Calculated properties

compound & space group & functional & remark & result \\
\hline
Na2SiN2 & I-42d & HSE06 & - & unit cell volume 226.4 Å³; number of atoms in the cell 20; volume per atom 11.32 Å³ \\
monoclinic NH$_4$TlGe$_2$Cl$_6$ & Pc & r2SCAN+rVV10 & - & unit cell volume (Z = 2) 583.2 Å³ \\
monoclinic ZnNbF$_6$ & P2$_1$/c & r2SCAN & - & unit cell volume (Z = 4) 365.8 Å³ \\
orthorhombic lutetium sesquiselenide & Pnma & r2SCAN+rVV10 & - & unit cell volume 459.0 Å³; number of atoms in the cell 20; volume per atom 22.95 Å³ \\
orthorhombic MnNi$_2$Ge$_2$ & Cmcm & LDA & doubtful: a label or description may not fit the structure that was computed & unit cell volume 254.0 Å³; number of formula units Z 4 \\
monoclinic RbAg$_2$AuSe$_2$ & C2/m & HSE06 & - & unit cell volume (12 atoms) 396.2 Å³; volume per atom 33.02 Å³ \\
orthorhombic Ag$_2$PbSe$_2$Te & Cmc2$_1$ & r2SCAN & - & unit cell volume 738.4 Å³; number of formula units Z 4 \\
LaFeSi & P4/nmm & MACE-MPA-0 (machine-learned potential) & - & unit cell volume 117.2 Å³; number of formula units Z 2 \\
trigonal Cd$_2$ZnS$_2$Se & P3m1 & r2SCAN & - & unit cell volume (Z = 1) 146.2 Å³; volume per atom 24.37 Å³ \\
monoclinic Na$_2$CaPbO$_4$ & P2/c & r2SCAN & - & unit cell volume (16 atoms) 209.3 Å³; volume per atom 13.08 Å³ \\
LiAuS & Fddd & r2SCAN & - & unit cell volume 914.9 Å³; number of atoms in the cell 48; volume per atom 19.06 Å³ \\
monoclinic Sc$_3$Al$_2$InN$_6$ & Cm & SevenNet-0 (machine-learned potential) & - & unit cell volume 258.4 Å³; number of atoms in the cell 24; volume per atom 10.77 Å³ \\
rhombohedral LaIr$_3$ & R-3m & PBE & - & unit cell volume (hexagonal axes, Z = 9) 677.2 Å³ \\
monoclinic Na$_2$ScSbTe$_4$ & P2/m & PBEsol & - & unit cell volume (8 atoms) 236.7 Å³ \\
tetragonal V$_4$CrTe$_4$ & I4/m & r2SCAN & - & unit cell volume 370.2 Å³; number of atoms in the cell 18; volume per atom 20.57 Å³ \\
trigonal In$_2$GaAlP$_4$ & P3m1 & r2SCAN & - & unit cell volume 184.2 Å³; number of formula units Z 1; volume per atom 23.02 Å³ \\
orthorhombic Y$_2$Ir$_2$Co & Immm & WC & - & unit cell volume (10 atoms) 188.3 Å³ \\
orthorhombic Zr$_3$Co$_4$Ge$_4$ & Immm & SevenNet-l3i5 (machine-learned potential) & - & unit cell volume 333.7 Å³; number of formula units Z 2 \\
tetragonal Mn$_2$FeOsSi$_8$ & I4/mmm & TM & - & unit cell volume (Z = 2) 311.8 Å³ \\
Ru2ZrSi & Fm-3m & r2SCAN & - & unit cell volume 235.7 Å³; number of formula units Z 4 \\
orthorhombic LuBiSe$_3$ & Pnma & r2SCAN+rVV10 & - & unit cell volume (Z = 4) 513.2 Å³; volume per atom 25.66 Å³ \\
orthorhombic In$_5$Ge$_5$Si$_5$AsP$_4$ & Pmn2$_1$ & r2SCAN+rVV10 & - & unit cell volume (40 atoms) 932.4 Å³ \\
cubic CaPdBi & F-43m & r2SCAN+rVV10 & - & unit cell volume (12 atoms) 302.9 Å³ \\
monoclinic Ag$_2$BiPS$_4$ & C2/m & PBEsol & - & unit cell volume 304.2 Å³; number of atoms in the cell 16 \\
trigonal NaBaCrCl$_6$ & P312 & r2SCAN+U+rVV10 & - & unit cell volume (Z = 1) 247.4 Å³; volume per atom 27.49 Å³ \\
trigonal Mn$_7$Br$_{13}$ & P3 & r2SCAN+U+rVV10 & - & unit cell volume (20 atoms) 540.4 Å³ \\
tetragonal GeSiS$_4$ & I-4 & WC & - & unit cell volume (12 atoms) 271.7 Å³ \\
trigonal La$_3$Bi$_2$Se & P-3m1 & PET-OMat-S (machine-learned potential) & - & unit cell volume (6 atoms) 203.7 Å³; volume per atom 33.95 Å³ \\
Cu5ZnAl3 & P-62m & r2SCAN & - & unit cell volume (Z = 1) 114.8 Å³; volume per atom 12.75 Å³ \\
tetragonal AlTi$_3$O$_8$ & P-4m2 & r2SCAN+U & - & unit cell volume (12 atoms) 133.8 Å³; volume per atom 11.15 Å³ \\
rhombohedral CGeSi$_6$ & R3m & AM05 & - & unit cell volume (hexagonal axes, Z = 3) 425.7 Å³ \\
tetragonal Co$_{21}$PdAl$_{17}$Te$_2$ & I4mm & r2SCAN & - & unit cell volume (Z = 2) 1010 Å³ \\